Calculated properties

DFT (r2SCAN) predicts that orthorhombic Nb₅Pt (Cmmm, No. 65) has an energy above hull of 86 meV/atom, a cohesive energy of 6.55 eV/atom, a states at Fermi level of 0.76 per eV per atom, an unenhanced Sommerfeld coefficient of 10.80 mJ/(mol K²), a density of 10.46 g/cm³ and a formation energy with spin-orbit coupling of -0.248 eV/atom. r2SCAN+rVV10 gives orthorhombic Ba₃Pd₄Bi₄ (Immm, No. 71) an energy above hull of 13 meV/atom, a cohesive energy of 3.92 eV/atom, a states at Fermi level of 0.44 per eV per atom, an unenhanced Sommerfeld coefficient of 11.4 mJ/(mol K²), a density of 8.74 g/cm³ and a formation energy with spin-orbit coupling of -0.743 eV/atom. DFT (r2SCAN) gives cubic NpSn₃ (Pm-3m, No. 221) a cohesive energy of 3.88 eV/atom, a states at Fermi level of 0.60 per eV per atom, an unenhanced Sommerfeld coefficient of 5.68 mJ/(mol K²), a density of 9.60 g/cm³ and a formation energy with spin-orbit coupling of -0.309 eV/atom. In experiments on it, the Sommerfeld coefficient is 242 mJ/(mol K²) (paramagnetic state, above the Neel temperature, specific heat). DFT-PBEsol gives cubic RuPdSi (F-43m, No. 216) a lowest optical phonon at the zone centre (negative if imaginary) of 223.9 cm⁻¹, a mean linear thermal expansion coefficient at 300 K of 6.741 10⁻⁶/K, a mean Grüneisen parameter at 300 K of 1.687, a heat capacity at constant pressure at 300 K of 68.64 J/(mol K) and an entropy at 298.15 K of 81.48 J/(mol K). PBEsol+DMFT predicts that hexagonal titanium monotelluride (TiTe) (P-6m2, No. 187) has an electronic heat capacity coefficient γ of 1.410 mJ/(mol K²). DFT (r2SCAN) predicts that cubic GeSi₆₄ (P-43m, No. 215) has an isochoric heat capacity (50 K) of 162 J/(mol K), an isochoric heat capacity (100 K) of 507 J/(mol K), an isochoric heat capacity (200 K) of 1040 J/(mol K), an isochoric heat capacity (298 K) of 1300 J/(mol K), an isochoric heat capacity (600 K) of 1528 J/(mol K) and an isochoric heat capacity (1000 K) of 1586 J/(mol K). r2SCAN, harmonic predicts that trigonal LaHfSbO₆ (P312, No. 149) has a ratio of the lowest phonon gap's upper edge to its lower (1 if there is no gap) by r2SCAN of 1.06, a zero-point energy by r2SCAN of 64.5 meV per atom and a vibrational entropy at 298 K by r2SCAN of 189.0 J/(mol K). DFT-PBEsol gives WNi3 (Pm-3n) a lowest optical phonon at the zone centre (negative if imaginary) of 98.36 cm⁻¹, a mean linear thermal expansion coefficient at 300 K of 8.828 10⁻⁶/K, a mean Grüneisen parameter at 300 K of 2.172, a heat capacity at constant pressure at 300 K of 94.52 J/(mol K) and an entropy at 298.15 K of 124.68 J/(mol K).